crystal; symmetry; theory; remark; result
Li2Al2Ta2O9; P-3c1; DFT-r2SCAN; -; magnetic moment per formula unit 0.00 μB
tetragonal Ba2La3Ti3O12; P4/mmm; DFT-PBE; -; magnetic moment 0.92 μB per formula unit
hexagonal Nd5Pt3; P6_3/mcm; DFT-r2SCAN; 4f moments left out; total magnetic moment 0.00 μB per formula unit
trigonal TaPd6Cu2; P-31m; DFT-r2SCAN; -; total magnetic moment per formula unit 0.00 μB
tetragonal MnNi2Pt; P4/mmm; DFT-r2SCAN; -; total magnetic moment per formula unit 5.4 μB
monoclinic CrZn4Ir4; Cm; DFT-PBEsol; another spin order may be lower; net magnetisation 1.05 μB per formula unit
hexagonal Zr2NS; P6_3/mmc; DFT-r2SCAN; -; total magnetic moment 0.00 μB per formula unit
cubic ScIrCoGe; F-43m; DFT-r2SCAN; another spin order may be lower; magnetic moment 1.04 μB per formula unit
orpiment (As2S3); P21/c; r2SCAN+rVV10; -; magnetic moment 0.00 μB/formula unit
rhombohedral KFeF6; R-3; r2SCAN+SOC; another spin order may be lower; magnetic moment per formula unit 3.00 μB
PbMn5S6; P3m1; DFT-PBEsol; another spin order may be lower; total spin moment 23.09 μB per formula unit
triclinic Ti7Si3; P-1; DFT-r2SCAN; -; M_tot per f.u. 0.00 μB